Calculated properties

We ran DFT-r2SCAN on ZrBeBi (Cmcm, No. 63) and found that its conventional cell volume (Z = 4) is 263.4 Å³ and its volume per atom is 21.95 Å³.